Computed values

[DFT (r2SCAN)] trigonal InAl₃N₂As₂ in P3m1, pressure: 10 GPa: lattice parameter a = 3.552 Å, c = 11.82 Å, calculated density = 4.803 g/cm^3, mean NN distance = 2.113 Å, d_min(As–first shell) = 2.291 Å, largest As–ligand distance in the first coordination shell = 2.368 Å
[DFT (r2SCAN)] orthorhombic GdRe₄Si₂ in Pnnm: maximum local spin magnetic moment μ_spin within a sphere = 7.05 Bohr magnetons, energy of the lowest competing magnetic order relative to the lowest altermagnetic order = -1.0 meV per magnetic atom
[DFT (r2SCAN)] orthorhombic ZrIrIn₂ in Cmcm: ε″ (interband, 0.5 eV) = 42, ε″ (interband, 0.75 eV) = 34, ε″ (interband, 1 eV) = 36, ε″ (interband, 1.25 eV) = 30, ε″ (interband, 1.5 eV) = 35, ε″ (interband, 2 eV) = 26
[DFT (r2SCAN)] orthorhombic LiRu₂Ga₃ in Cmmm: ε″ (interband, 3 eV) = 9.6, ε″ (interband, 5 eV) = 9.9